Simulation summary

## Na3GeTe3 (space group P21/c)
r2SCAN+rVV10 results
hole mass (at 3° from the normal to the bc plane): 1.1 m_e
hole mass (along b): 1.5 m_e
hole mass (at 3° from c): 7.8 m_e

## CsV3O(PO4)(P2O7)2 (space group Cm)
r2SCAN+U results
hole mass (at 2° from c): 2.9 m_e
hole mass (at 2° from the normal to the bc plane): 5.0 m_e
hole mass (along b): 40 m_e

## KNi2O4 (space group P-1)
r2SCAN+U results
hole mass (at 4° from a): 2.2 m_e
hole mass (at 9° from b): 11 m_e

## Na3MnBr6 (space group C2/c)
r2SCAN+U+rVV10 results
hole mass (along [10−1]): 1.7 m_e
hole mass (along b): 9.4 m_e
hole mass (at 30° from the normal to the bc plane): 34 m_e

## Na2CaOsCl8 (space group P2/m)
r2SCAN+rVV10 results
hole mass (at 17° from [10−1]): 23 m_e
hole mass (at 15° from [101]): 45 m_e

## YHBrCl (space group R3m)
r2SCAN+rVV10 results
hole mass (in the ab plane): 1.9 m_e
hole mass (along c): 1.2 m_e

## CsZrF5 (space group P4/mmm)
r2SCAN results
hole mass (in the ab plane): 4.3 m_e

## Cs5AcO4 (space group C2/m)
r2SCAN+rVV10 results
hole mass (along b): 0.84 m_e
hole mass (along c): 1.1 m_e

## Rb2LiPSe4 (space group Fddd)
r2SCAN+rVV10 results
hole mass (along b): 0.99 m_e
hole mass (along a): 1.2 m_e
hole mass (along c): 3.7 m_e

## Ca2Ga2O5 (space group Ima2)
r2SCAN results
hole mass (along c): 0.40 m_e
hole mass (along b): 3.0 m_e

## Janus SnSeS
r2SCAN+rVV10 results
hole mass (in the ab plane): 0.76 m_e
hole mass (along c): 4.1 m_e

## BaAsS2 (space group C2)
r2SCAN+rVV10 results
hole mass (at 27° from [10−1]): 0.52 m_e
hole mass (at 11° from [101]): 2.1 m_e
hole mass (along b): 4.7 m_e